First-principles data

We ran PBEsol+DMFT at 600 K, paramagnetic on monoclinic O10Rh3V2 (P21/c, no. 14) (remark: with its metals' d counts shifted unequally) and found that its mass enhancement by DMFT is 1.26 and its electronic heat capacity coefficient γ by DMFT, per formula unit is 26.8 mJ/(mol K²).